Simulation summary

Formula & Space group & Functional & Result \\
\hline
SnGeSe2 & Pmn21 & rev-vdW-DF2 & cell volume V 202.7 Å³; number of formula units Z 2; volume per atom 25.34 Å³ \\
zinc-blende SiSn & - & r²SCAN & cell volume V 217.6 Å³; number of formula units Z 4; volume per atom 27.20 Å³ \\
Ca2MgNSb & P4/mmm & MS2 & cell volume V 103.5 Å³; number of formula units Z 1; volume per atom 20.70 Å³ \\
AgCoAl & I4mm & GGA-PBEsol & cell volume V 80.38 Å³; number of formula units Z 2 \\
SrMgSb & I4/mmm & BEEF-vdW & cell volume V 364.0 Å³; number of atoms in the cell 12; volume per atom 30.33 Å³ \\
V2FeBeAs2 & P-4m2 & r2SCAN+rVV10 & cell volume V 77.46 Å³; number of atoms in the cell 6 \\
LaIr2GaSi & I4mm & r²SCAN & cell volume V (Z = 2) 182.5 Å³ \\
Pb4As2ClBr & P2/m & HSE12s & cell volume V (8 atoms) 241.2 Å³; volume per atom 30.14 Å³ \\
CuAlTe2 & Pmn21 & r²SCAN & cell volume V 220.5 Å³; number of atoms in the cell 8 \\
Pb2H2Cl4 & P21/c & rVV10 & cell volume V 421.4 Å³; number of formula units Z 2 \\
Mn2O(OH)3 & C2/m & r2SCAN+U+rVV10 & cell volume V 308.2 Å³; number of formula units Z 4 \\
Li2In2SiS6 & Cc & r²SCAN & cell volume V 983.2 Å³; number of formula units Z 4; volume per atom 22.34 Å³ \\
MnCrO3 & Cc & r2SCAN+U & cell volume V (20 atoms) 199.4 Å³; volume per atom 9.970 Å³ \\
VCo3S4 & P-43m & HSE06 & cell volume V (8 atoms) 133.0 Å³ \\
SrHgO2 & P63/mmc & HSE06 & cell volume V 163.0 Å³; number of formula units Z 2 \\
Cd2Hg2ZnSe3S2 & Cm & MACE-MPA-0 (machine-learned potential) & cell volume V 549.2 Å³; number of atoms in the cell 20; volume per atom 27.46 Å³ \\
UGeSe & P4/nmm & GGA-PBE & cell volume V (Z = 2) 130.7 Å³ \\
ZnCdO2 & P-4m2 & MACE-MPA-0+D3(BJ) (machine-learned potential) & cell volume V 56.77 Å³; number of formula units Z 1; volume per atom 14.19 Å³ \\
CsSnAs & P63mc & r2SCAN+rVV10 & cell volume V (6 atoms) 211.6 Å³; volume per atom 35.26 Å³ \\
Ba2ThCu2Se5 & C2/m & r²SCAN & cell volume V 537.4 Å³; number of formula units Z 2 \\
ZrS & I41md & HSE06 & cell volume V 140.4 Å³; number of atoms in the cell 8 \\
C4N5Se3 & P-1 & rVV10 & cell volume V 351.4 Å³; number of atoms in the cell 24 \\
alpha-Zr & P63/mmc & EAM (force field) & cell volume V 46.37 Å³; number of atoms in the cell 2 \\
B1 indium nitride & - & GGA-PBEsol & cell volume V (Z = 4) 100.5 Å³ \\
Pb2HgSe3 & Immm & GGA-PBE & cell volume V (12 atoms) 337.4 Å³; volume per atom 28.12 Å³ \\
Ga5P2As3 & Cm & PET-OMat-S (machine-learned potential) & cell volume V 451.6 Å³; number of formula units Z 2 \\
O3-NaCoO2 & R-3m & GGA-PBE & cell volume V (hexagonal axes) 116.5 Å³; number of atoms in the cell 12; volume per atom 9.708 Å³ \\
V7Zn & R-3m & r²SCAN & cell volume V (hexagonal axes) 642.2 Å³; number of atoms in the cell 48 \\
Mo4SeTe7 & Cm & r2SCAN+rVV10 & cell volume V 601.8 Å³; number of atoms in the cell 24 \\
YLF (yttrium lithium fluoride) & - & BLYP & cell volume V 301.9 Å³; number of formula units Z 4 \\
SrZrO2Se & P4/mmm & LDA & cell volume V 90.58 Å³; number of atoms in the cell 5 \\
Bi3InS6 & R3m & r2SCAN+rVV10 & cell volume V (hexagonal axes, Z = 3) 755.7 Å³ \\